DFT results

[AM05] Bi3Co2MnS6 (C2/m, no. 12) (remark: another spin order may be lower): total magnetic moment = 2.15 μB per formula unit
[rev-vdW-DF2] W2Re2SeTe7 (P3m1) (remark: another spin order may be lower): total magnetic moment per formula unit = 1.11 μB
[r2SCAN+rVV10] ScBC (Cmcm): total magnetic moment = 0.00 μB/formula unit
[r2SCAN+rVV10] wurtzite LaN: total magnetic moment = 0.00 μB per formula unit
[DFT-r2SCAN] Zr3HfMg2Li4N8 (R-3m, no. 166): total spin moment = 0.00 μB/formula unit
[DFT-r2SCAN] Li2MgMn3O8 (R-3m) (remark: other calculations of this phase find no net moment): net magnetic moment = 9.00 μB per formula unit
[DFT-PBEsol] AuScGe (P6_3mc, no. 186): net magnetic moment = 0.00 μB/formula unit
[r2SCAN+U] NiSrO2 (Cmcm, no. 63): total spin moment = 0.00 μB per formula unit